Simulation summary

Formula	Symmetry	Functional	Bulk modulus [GPa]
Ta3NbMo4 intermetallic	P4/mmm	r²SCAN	238
KO12Se2V3	P63	r²SCAN	32
Ba2AuGaN (barium gold gallium nitride)	P21/m	r2SCAN+rVV10	36
C10H18BrNO4S	P21	r2SCAN+rVV10	18
V5Cr4Zn intermetallic	P4/mmm	r²SCAN	125
Nb4Au3 intermetallic	P6/mmm	PET-OMat-S (machine-learned potential)	173
Mg4AgSn	C2/c	r²SCAN	45
FO3TiY	C2/m	r²SCAN	93
Fe2Pt5Zn intermetallic	I4/mmm	MACE-MPA-0 (machine-learned potential)	209
monoclinic WO2	P21/c	r2SCAN+U	238
Sc4Ir3Zn intermetallic	I4/mmm	r²SCAN	151
TiV3Mn4 intermetallic	Pmmm	r²SCAN	66
MgV4O10·4H2O	P-1	r2SCAN+U	44
AsMgPSi	Cc	r²SCAN	72
Co8Ga	I4/mmm	r²SCAN	198
AsCuMgO4	Cmcm	r²SCAN	125
Sr2Ir3ZnSi4 (strontium iridium zinc silicide)	P-4m2	r²SCAN	130
scandium(III) chloride	R-3	r2SCAN+rVV10	17
Rb4SeSO6	P3m1	SevenNet-0 (machine-learned potential)	19
La3Ni8In	R3m	r²SCAN	117
MgBeGe2As2P2	C2	r²SCAN	73
NaCaNiH6 (sodium calcium nickel hydride)	F-43m	r²SCAN	46
ScAgSn	P-62m	r²SCAN	87
Pt6GaSb (platinum gallium antimonide)	P4/mmm	r²SCAN	224
HfSnS4 (hafnium tin sulfide)	P2/m	r2SCAN+rVV10	36
BCuS2	P21	r²SCAN	66
Pb2SeSrTe2	Immm	GGA-PBEsol	44
Ba2Au3 intermetallic	R-3m	r²SCAN	39
Ba3IrO7 (barium iridium oxide)	P4/mbm	r²SCAN	84
Sr2AuAl6Si4	R-3m	r²SCAN	71
KBiMgBr6 (potassium bismuth magnesium bromide)	P312	r2SCAN+rVV10	18
Ba2LaAlTe5 (barium lanthanum aluminum telluride)	Cmc21	r2SCAN+rVV10	31